When Ir2ZnB (iridium zinc boride) (Cmcm) is calculated with DFT-r2SCAN, the free-carrier plasma frequency is 5.55 eV, the r.m.s. Fermi speed is 6.76 ×10⁵ m/s, the interconnect figure of merit ρλ is 11.1 ×10⁻¹⁶ Ω m², the ω_p,min is 4.54 eV, the ω_p,max is 6.42 eV and the resistivity × MFP along the best axis is 8.34 ×10⁻¹⁶ Ω m².
When intermetallic NbCuGa (P21/m) is calculated with DFT-r2SCAN, the real part ε_1 of the complex permittivity for 633 nm light is 5.0 and the imaginary part of the dielectric function at 633 nm is 22.
We ran r2SCAN+rVV10 on BaNb7O9(001) on an InSe(0001) (P63/mmc) substrate (remark: this method failed a lab check: work of separation) and found that its work of separation per unit area is 0.61 J m-2.
We ran r2SCAN+rVV10 on tetragonal MoO2(101) on a CaAl4O7(110) substrate and found that its shortest interfacial contact distance is 1.76 Å and its interface dipole is 0.09 eV.
We ran AM05 on ordered LuPt5As0.5P0.5 (I4/mmm) and found that its near-Fermi-level density of states (DOS, window half-width ≈ 0.4 eV) is 0.252 states/eV per atom.
We ran DFT-r2SCAN on KRhO2 (potassium rhodium oxide) (R-3m) and found that its energy above the ground-state hull is 0.0 meV per atom, its atomization energy per atom is 4.27 eV per atom and its crystal density is 5.75 g/cm³.
When LaRhH6 (lanthanum rhodium hydride) (R-3m) is calculated with DFT-HSE06, the lowest zone-centre optic mode frequency (negative when imaginary) is 79.01 1/cm.
We ran DFT-r2SCAN on LuIrO4 (lutetium iridium oxide) (Cmc21) (remark: the magnetic order is undecided) and found that its maximum magnetic moment on an individual atom is 0.79 μ_B, its μ_0M_s is 0.00 T, its absolute spin polarisation at the Fermi level is 0.00 % and its energy of the lowest non-ferromagnetic order relative to the ferromagnetic state is -2 meV per magnetic atom.
When CdThI6 (cadmium thorium iodide) (P-31m) is calculated with r2SCAN+rVV10, the energy above the ground-state hull is 40 meV per atom, the atomization energy per atom is 3.15 eV per atom, the crystal density is 5.37 g/cm³ and the formation enthalpy with spin-orbit coupling is -1.089 eV per atom.
We ran DFT-r2SCAN on the (110) surface plane of NdCu2O4 (neodymium copper oxide) (C2/c) (remark: may be polar) and found that its surface formation energy is 1.5 J m-2.
When a small hole polaron in Ag2CdO4 (silver cadmium oxide) (I41/a) is calculated with DFT-r2SCAN (remark: no self-trapped carrier was found), the polaron binding energy is 0.00 eV.
We ran DFT-r2SCAN on SrAg3O4 (strontium silver oxide) (Pm-3n) and found that its max. NQR freq. (O) is 2.40 MHz.